DFT results

Pt₂Pd₂Ca₂As₃ (No. 119) | PBEsol, quasi-harmonic to first order, at constant pressure | heat capacity at constant pressure at 300 K by PBEsol 219.6 J/(mol K)
Cr₂LaB₆ (No. 71) | PBEsol, quasi-harmonic to first order, at constant pressure | heat capacity at constant pressure at 300 K by PBEsol 149.4 J/(mol K)